DFT results

When melt-quenched amorphous Zr0.1818Al0.1818O0.6364 is calculated with r²SCAN+rVV10 (remark: a learned potential made the glass; this method failed its lab check; its conductivities tend to be low), the Allen–Feldman (AF) thermal conductivity at room temperature is 1.12 W/m-K and the thermal diffusivity α at room temperature is 0.446 mm²/s.
We ran r²SCAN+rVV10 on melt-quenched amorphous Zn0.62Ge0.3In0.08O1.34 (remark: a learned potential made the glass; this method failed its lab check; its conductivities tend to be low) and found that its Allen–Feldman (AF) thermal conductivity at room temperature is 0.684 W/m-K and its thermal diffusivity α at room temperature is 0.272 mm²/s.
When amorphous Si60Y40 oxide is calculated with r²SCAN+rVV10 (remark: a learned potential made the glass; this method failed its lab check; its conductivities tend to be low), the Allen–Feldman (AF) thermal conductivity at room temperature is 0.730 W/m-K and the thermal diffusivity α at room temperature is 0.356 mm²/s.
We ran r²SCAN+rVV10 on melt-quenched amorphous C0.58H0.42 (mass density 1.944 g cm⁻³) (remark: a learned potential made the glass; the glass is under strong stress; this method failed its lab check; its conductivities tend to be low) and found that its Allen–Feldman (AF) thermal conductivity at room temperature is 1.12 W/m-K and its thermal diffusivity α at room temperature is 0.587 mm²/s.
When melt-quenched amorphous Si0.73C0.14H0.13 (mass density 2.281 g cm⁻³) is calculated with r²SCAN+rVV10 (remark: a learned potential made the glass; this method failed its lab check; its conductivities tend to be low), the Allen–Feldman (AF) thermal conductivity at room temperature is 0.669 W/m-K and the thermal diffusivity α at room temperature is 0.378 mm²/s.
When melt-quenched amorphous Al0.52Ta0.18Ti0.17Si0.13O1.83 is calculated with r²SCAN+rVV10 (remark: a learned potential made the glass; this method failed its lab check; its conductivities tend to be low), the Allen–Feldman (AF) thermal conductivity at room temperature is 0.982 W/m-K and the thermal diffusivity α at room temperature is 0.419 mm²/s.
When melt-quenched amorphous In0.1667Ga0.1667Zn0.0833O0.5833 is calculated with r²SCAN+rVV10 (remark: a learned potential made the glass; this method failed its lab check; its conductivities tend to be low), the Allen–Feldman (AF) thermal conductivity at room temperature is 0.789 W/m-K and the thermal diffusivity α at room temperature is 0.308 mm²/s.
We ran r²SCAN+rVV10 on melt-quenched amorphous Hf0.55Al0.45OxNy (N/(N+O) = 0.5) (remark: a learned potential made the glass; this method failed its lab check; its conductivities tend to be low) and found that its Allen–Feldman (AF) thermal conductivity at room temperature is 0.790 W/m-K and its thermal diffusivity α at room temperature is 0.327 mm²/s.
We ran r²SCAN+rVV10 on melt-quenched amorphous Si0.85Mg0.15OxNy (N/(N+O) = 0.5) (remark: a learned potential made the glass; this method failed its lab check; its conductivities tend to be low) and found that its Allen–Feldman (AF) thermal conductivity at room temperature is 1.16 W/m-K and its thermal diffusivity α at room temperature is 0.571 mm²/s.
When melt-quenched amorphous As46Se33Si21 is calculated with r²SCAN+rVV10 (remark: a learned potential made the glass; this method failed its lab check; its conductivities tend to be low), the Allen–Feldman (AF) thermal conductivity at room temperature is 0.153 W/m-K and the thermal diffusivity α at room temperature is 0.113 mm²/s.
We ran r²SCAN+rVV10 on melt-quenched amorphous B51C14N35 (mass density 2.341 g cm⁻³) (remark: a learned potential made the glass; this method failed its lab check; its conductivities tend to be low) and found that its Allen–Feldman (AF) thermal conductivity at room temperature is 1.68 W/m-K and its thermal diffusivity α at room temperature is 0.815 mm²/s.
We ran r²SCAN+rVV10 on melt-quenched amorphous Sb32Te68 (remark: a learned potential made the glass; this method failed its lab check; its conductivities tend to be low) and found that its Allen–Feldman (AF) thermal conductivity at room temperature is 0.173 W/m-K and its thermal diffusivity α at room temperature is 0.151 mm²/s.